DFT results

Calculations on a nitrogen-on-oxygen substitution in Li3NbO4 (lithium orthoniobate) (space group I-43m) (8c site at fractional coordinates (0.11, 0.11, 0.11), growth optimized for forming this defect) with r2SCAN with HSE06 band edges (remark: further charges may be stable) yield a formation energy in the +3 charge state with the Fermi level at the valence band maximum of -2.21 eV, a formation energy in the +1 charge state with the Fermi level at the valence band maximum of 0.98 eV, a formation energy in the 0 charge state with the Fermi level at the valence band maximum of 2.40 eV and a formation energy in the -1 charge state with the Fermi level at the valence band maximum of 4.42 eV.
With r2SCAN+U, we obtain for Ca2BiCrO6 (space group P21/m) (temperature: 600 K) a phonon frequency below which 50% of the heat is carried for a grain size of 100 nm of 67 1/cm and a phonon frequency below which 90% of the heat is carried for a grain size of 100 nm of 311 1/cm.
Calculations on AlCr5S8 (space group F-43m) (temperature: 300 K) with r2SCAN yield a phonon frequency below which 50% of the heat is carried for a grain size of 100 nm of 81 1/cm and a phonon frequency below which 90% of the heat is carried for a grain size of 100 nm of 204 1/cm.
With r2SCAN, we obtain for Au2O3 (digold trioxide) (space group Fdd2) a vibrational free energy F_vib at T = 50 K of 65 meV per atom, a vibrational free energy F_vib at T = 100 K of 63 meV per atom, a vibrational free energy F_vib at T = 200 K of 52 meV per atom, a vibrational free energy F_vib at T = 298 K of 33 meV per atom, a vibrational free energy F_vib at T = 600 K of -59 meV per atom and a vibrational free energy F_vib at T = 1000 K of -237 meV per atom.
Calculations on Tl3AsSe4 (space group Pnma) with r2SCAN+rVV10 yield a mean net atomic charge of Tl from Bader analysis of 0.56 e, a mean net atomic charge of As from Bader analysis of 0.62 e and a mean net atomic charge of Se from Bader analysis of -0.57 e.
With r2SCAN, we obtain for BaIrAl4 (space group Pmma) a ΔE_f of -0.60 eV per atom.
With r2SCAN+D3(BJ)-ATM, we obtain for Ba3GeO5 (space group P-43m) a ΔE_f of -2.71 eV per atom.
Calculations on Ni2CuAl (space group Pmmm) with MACE-MPA-0 (machine-learned potential) yield a lowest zone-centre optic mode frequency (negative when imaginary) of 154.7 1/cm.